DFT results

- Mg$_2$CrF$_6$ (space group P4$_2$/mnm): r2SCAN+U electron mass (in the ab plane) 3.6 m_e
- BaPtIrO$_6$ (space group P312): r2SCAN electron mass (in the ab plane) 5.0 m_e
- AgNiCl$_2$F$_3$ (space group C2/c): r2SCAN+U electron mass (at 6° from [10−1]) 2.6 m_e, electron mass (along b) 4.0 m_e, electron mass (at 12° from [101]) 13 m_e
- C$_{19}$H$_{14}$NP (space group P$\bar{1}$): r2SCAN+rVV10 electron mass (at 11° from b) 2.9 m_e, electron mass (at 20° from the normal to the bc plane) 15 m_e
- Ag$_2$Nb$_4$O$_{11}$ (space group Cc): r2SCAN electron mass (at 9° from [10−1]) 1.1 m_e, electron mass (along b) 3.1 m_e, electron mass (at 18° from [101]) 3.4 m_e
- C$_7$H$_2$AgI$_3$O$_2$ (space group P2$_1$/c): r2SCAN+rVV10 electron mass (along c) 0.51 m_e, electron mass (normal to the bc plane) 1.3 m_e, electron mass (along b) 1.3 m_e
- Ca$_4$SbAsI$_2$ (space group P2/m): r2SCAN+rVV10 electron mass (at 16° from a) 0.44 m_e, electron mass (along b) 0.46 m_e, electron mass (at 16° from the normal to the ab plane) 0.50 m_e
- CBrF$_3$ (space group P2$_1$/c): r2SCAN+rVV10 electron mass (at 4° from [10−1]) 3.0 m_e, electron mass (along b) 3.1 m_e, electron mass (at 3° from [101]) 6.8 m_e
- C$_{10}$H$_8$F$_2$O$_2$ (space group P1): r2SCAN+rVV10 electron mass (at 24° from a) 2.1 m_e, electron mass (at 24° from [1−11]) 3.5 m_e, electron mass (at 18° from [1−1−1]) 8.7 m_e
- MgMo$_2$O$_2$(PO$_4$)$_2$ (space group P1): r2SCAN+U electron mass (along c) 0.42 m_e
- Cs$_2$CaV$_2$O$_7$ (space group P2$_1$/c): r2SCAN electron mass (at 2° from a) 13 m_e, electron mass (along b) 18 m_e, electron mass (at 2° from the normal to the ab plane) 40 m_e
- BaUO$_3$ (space group Imma): r2SCAN+U electron mass (along b) 2.7 m_e, electron mass (along c) 2.9 m_e, electron mass (along a) 3.9 m_e
- MgHf(SO$_4$)$_3$ (space group R3c): r2SCAN electron mass (in the ab plane) 5.1 m_e, electron mass (along c) 4.2 m_e
- CsNaThF$_6$ (space group P$\bar{3}$): r2SCAN electron mass (in the ab plane) 7.3 m_e
- KScGeBr6 (space group P-31c): r2SCAN+rVV10 electron mass (in the ab plane) 32 m_e
- paralstonite BaCa(CO$_3$)$_2$: r2SCAN electron mass (in the ab plane) 1.1 m_e, electron mass (along c) 1.0 m_e